| Compound | Space group | Theory | Remark | Result |
|---|---|---|---|---|
| BePt₂ | I4/mmm, No. 139 | PBE | - | volume of the unit cell (6 atoms) 77.52 Å³ |
| Cu₇Ag | P6̄m2, No. 187 | PBEsol | - | volume of the unit cell 106.1 Å³; number of formula units Z 1 |
| In2O3 | P-3m1 | SevenNet-0 (machine-learned potential) | - | volume of the unit cell (5 atoms) 65.83 Å³ |
| HfTa5Mo6 | Immm | r2SCAN | - | volume of the unit cell (24 atoms) 404.4 Å³ |
| W₂S₃Se | P3m1, No. 156 | GFN1-xTB (tight binding) | - | volume of the unit cell 104.6 Å³; number of formula units Z 1; volume per atom 17.44 Å³ |
| L12-ordered AgAu₃ | - | PET-OMAD-S (machine-learned potential) | - | volume of the unit cell 67.39 Å³; number of atoms in the cell 4; volume per atom 16.85 Å³ |
| Hf₃S₂SeTe₃ | Cm, No. 8 | r²SCAN+D3(BJ) | - | volume of the unit cell (18 atoms) 496.9 Å³ |
| Rh₄V₄As₃P | Pm, No. 6 | HSE06 | doubtful | volume of the unit cell 172.2 Å³; number of atoms in the cell 12; volume per atom 14.35 Å³ |
| α-Li₂O | - | PBEsol | - | volume of the unit cell (12 atoms) 96.21 Å³ |
| Ga₂In₂SSe₃ | P3m1, No. 156 | LDA | - | volume of the unit cell 201.5 Å³; number of formula units Z 1 |
| Sb₄Se₃Te₃ | C2/m, No. 12 | PET-OMat-S+D3(BJ) (machine-learned potential) | - | volume of the unit cell 580.2 Å³; number of formula units Z 2 |
| Cr₂NdLiO₆ | Pmc2₁, No. 26 | PBE+U | - | volume of the unit cell (Z = 2) 217.0 Å³; volume per atom 10.85 Å³ |
| Au₃Sb | Pm3̄m, No. 221 | r2SCAN | - | volume of the unit cell (Z = 1) 77.80 Å³ |
| SnLi₂F₆ | P321, No. 150 | r2SCAN | - | volume of the unit cell 304.6 Å³; number of atoms in the cell 27 |
| CdTa₈ | I4/mmm, No. 139 | PET-OMat-S (machine-learned potential) | - | volume of the unit cell 333.7 Å³; number of formula units Z 2 |
| Zn₃MgTe₄ | I4̄2m, No. 121 | r2SCAN | - | volume of the unit cell (16 atoms) 477.4 Å³ |
| LaAu9Zn3 | C2/m | r2SCAN | - | volume of the unit cell (Z = 2) 472.4 Å³; volume per atom 18.17 Å³ |
| SrAl2TiO6 | P4/mmm | PBE | - | volume of the unit cell 101.7 Å³; number of atoms in the cell 10; volume per atom 10.17 Å³ |
| GeBi₂Te₄ | R3̄m, No. 166 | LDA | - | volume of the unit cell (hexagonal axes) 651.1 Å³; number of atoms in the cell 21; volume per atom 31.01 Å³ |
| C₇H₅NO₅ | P1̄, No. 2 | HSE06+D3 | - | volume of the unit cell 355.5 Å³; number of atoms in the cell 36 |
| Ca₆Sr₂Ba | P6̄m2, No. 187 | r2SCAN | - | volume of the unit cell (Z = 1) 439.0 Å³; volume per atom 48.78 Å³ |
| CdPbCaO₂ICl | Cm, No. 8 | r2SCAN | - | volume of the unit cell (Z = 2) 326.6 Å³ |
| GaInN₂ | P3m1, No. 156 | r2SCAN | - | volume of the unit cell 54.03 Å³; number of atoms in the cell 4 |
| Rh₃MgB | P6₃/mmc, No. 194 | PBEsol | - | volume of the unit cell 130.6 Å³; number of formula units Z 2; volume per atom 13.06 Å³ |